Formula  Symmetry  Theory  Remark  Result
RbClF6  R-3m  DFT (r2SCAN)  doubtful: two programs disagree under PBEsol  volume of the conventional unit cell (hexagonal axes, Z = 3) 376.6 Å³
SrMgHfZrSb4  P-1  DFT (r2SCAN)  -  volume of the conventional unit cell 450.8 Å³; number of formula units Z 2
LaAu5S4 (lanthanum gold sulfide)  P-1  DFT (r2SCAN)  -  volume of the conventional unit cell (10 atoms) 235.0 Å³
TlPrTe2 (thallium praseodymium telluride)  R-3m  r²SCAN+rVV10  -  volume of the conventional unit cell (hexagonal axes) 436.2 Å³; number of formula units Z 3